Computed values

Rh$_{9}$CrTi$_{2}$ (space group P4/mmm) by r²SCAN => avg. Bader vol. (Ti) 8.9 Å^3, avg. Bader vol. (Cr) 9.6 Å^3, avg. Bader vol. (Rh) 15.4 Å^3
CdPb$_{2}$TeO$_{6}$ (space group C2/c) by r²SCAN => largest phonon frequency in the Brillouin zone 697 cm^-1, DOS-weighted average phonon frequency ω$_{av}$ 284 cm^-1, Debye characteristic temperature from the first moment of the phonon spectrum 545 K, max. phononic bandgap width 60 cm^-1, zero-point vibrational energy 52.8 meV/atom, c$_{V}$(298 K) 0.274 J/g·K
Ir$_{2}$ZnSe$_{4}$ (space group Fd-3m) by r²SCAN => conduction-band effective mass 0.31 m_0
CaSiN$_{2}$ (space group I-42d) by an estimate of Ce³⁺'s light (r2SCAN+U ΔSCF and a learned potential's force constants) => estimated ΔE$_{Stokes}$(Ce³⁺) 0.19 eV, estimated spectral width of each of the two luminescence bands of trivalent cerium at 300 K 174 meV